At the r²SCAN+rVV10 level, C13H8ClF2NO (P-1) shows an electron mass (along c) of 1.4 m_e, an electron mass (at 17° from the normal to the ac plane) of 15 m_e and an electron mass (at 18° from a) of 31 m_e.

At the r2SCAN meta-GGA level, Bi2(AsO5)(OH) (Cm) shows an electron mass (along b) of 0.34 m_e, an electron mass (at 4° from a) of 0.35 m_e and an electron mass (at 4° from the normal to the ab plane) of 0.45 m_e.

At the r2SCAN meta-GGA level, Na2AgAlP2 (Ibam) shows an electron mass (along c) of 0.17 m_e, an electron mass (along b) of 0.20 m_e and an electron mass (along a) of 0.26 m_e.

At the r²SCAN+rVV10 level, Ag2AmBr8 (C2/m) shows an electron mass (at 12° from a) of 5.4 m_e and an electron mass (along b) of 7.1 m_e.

According to r2SCAN meta-GGA, NaTaS3 (C2/c) has an electron mass (along c) of 1.4 m_e, an electron mass (along b) of 2.6 m_e and an electron mass (normal to the bc plane) of 5.0 m_e.

At the r²SCAN+U level, NiMn3Cl8 (C222) shows an electron mass (along c) of 3.4 m_e and an electron mass (along a) of 5.1 m_e.

According to r2SCAN meta-GGA, ZrTiIr2As2 (Pm) has an electron mass (along b) of 0.22 m_e and an electron mass (across that direction) of 0.21 m_e.

At the r²SCAN+U level, BeGaVO4 (Cmcm) shows an electron mass (along b) of 6.8 m_e, an electron mass (along c) of 12 m_e and an electron mass (along a) of 12 m_e.

According to r²SCAN+rVV10, AuAlAt4 (I-4) has an electron mass (in the ab plane) of 0.18 m_e and an electron mass (along c) of 0.22 m_e.

According to r²SCAN+rVV10, Cs2Be2AsP (Cm) has an electron mass (along b) of 0.46 m_e, an electron mass (at 15° from the normal to the bc plane) of 0.81 m_e and an electron mass (at 15° from c) of 2.8 m_e.

At the r2SCAN meta-GGA level, KAlP4O12 (C2/m) shows an electron mass (at 26° from c) of 0.61 m_e and an electron mass (across that direction) of 0.54 m_e.

According to r²SCAN+rVV10, C10H8BrN (P21/c) has an electron mass (along b) of 1.6 m_e, an electron mass (at 14° from a) of 2.4 m_e and an electron mass (at 14° from the normal to the ab plane) of 5.6 m_e.

According to r²SCAN+rVV10, AgIn4AlSe8 (P-42m) has an electron mass (in the ab plane) of 0.15 m_e and an electron mass (along c) of 0.20 m_e.

According to r²SCAN+U, CaWBO5 (C2/c) has an electron mass (at 4° from c) of 0.99 m_e, an electron mass (at 4° from the normal to the bc plane) of 2.5 m_e and an electron mass (along b) of 5.5 m_e.

At the r²SCAN+rVV10 level, Rb3Li3Sb2 (R-3m) shows an electron mass (in the ab plane) of 0.21 m_e and an electron mass (along c) of 0.22 m_e.

At the r2SCAN meta-GGA level, Cs3V5O14 (P31m) shows an electron mass (in the ab plane) of 1.5 m_e.

According to r²SCAN+U, K2Zn4Mn2Si4O15 (Imm2) has an electron mass (along a) of 0.42 m_e, an electron mass (along c) of 0.43 m_e and an electron mass (along b) of 0.52 m_e.

According to r²SCAN+U, Na2NiPd2O6 (C2/m) has an electron mass (at 15° from [10−1]) of 1.7 m_e, an electron mass (along b) of 1.8 m_e and an electron mass (at 11° from [101]) of 4.0 m_e.

According to r2SCAN meta-GGA, KPuP2S7 (P21/c) has an electron mass (at 3° from the normal to the ab plane) of 37 m_e.

According to r2SCAN meta-GGA, BaMg3(CO3)4 (R32) has an electron mass (in the ab plane) of 2.1 m_e and an electron mass (along c) of 4.2 m_e.

According to r2SCAN meta-GGA, HfSnO4 (I41md) has an electron mass (in the ab plane) of 0.40 m_e and an electron mass (along c) of 0.29 m_e.

At the r²SCAN+rVV10 level, BaSb2F8 (C2/m) shows an electron mass (at 11° from the normal to the bc plane) of 0.77 m_e, an electron mass (at 11° from c) of 0.78 m_e and an electron mass (along b) of 2.2 m_e.

At the r²SCAN+U+rVV10 level, MgV2I6 (C2/m) shows an electron mass (along b) of 0.99 m_e and an electron mass (along c) of 1.9 m_e.

At the r²SCAN+rVV10 level, C18H10Cl2N2 (P21/c) shows an electron mass (along b) of 1.7 m_e and an electron mass (along c) of 22 m_e.

At the r²SCAN+U+rVV10 level, CsCuMn2Cl8 (P-3) shows an electron mass (in the ab plane) of 2.6 m_e and an electron mass (along c) of 2.4 m_e.

At the r2SCAN meta-GGA level, Ca2AlVO6 (C2/m) shows an electron mass (along b) of 1.2 m_e, an electron mass (along c) of 1.4 m_e and an electron mass (normal to the bc plane) of 3.5 m_e.

According to r²SCAN+U, AcFeTcO6 (P312) has an electron mass (in the ab plane) of 3.3 m_e and an electron mass (along c) of 29 m_e.

According to r²SCAN+rVV10, AgPb2US5 (Cmc21) has an electron mass (along c) of 6.3 m_e, an electron mass (along a) of 12 m_e and an electron mass (along b) of 36 m_e.

At the r²SCAN+rVV10 level, C16H12BrNO (P-1) shows an electron mass (at 4° from a) of 2.9 m_e and an electron mass (at 3° from b) of 9.0 m_e.

At the r²SCAN+rVV10 level, K2MgTe2 (Ibam) shows an electron mass (along c) of 0.25 m_e, an electron mass (along a) of 0.25 m_e and an electron mass (along b) of 0.28 m_e.

According to r²SCAN+U+rVV10, Hg2NiF8 (C2/m) has an electron mass (along b) of 1.4 m_e and an electron mass (at 24° from [101]) of 1.4 m_e.

According to r²SCAN+rVV10, KFeSe2 (C2/c) has an electron mass (at 3° from c) of 2.2 m_e, an electron mass (at 3° from the normal to the bc plane) of 8.4 m_e and an electron mass (along b) of 9.2 m_e.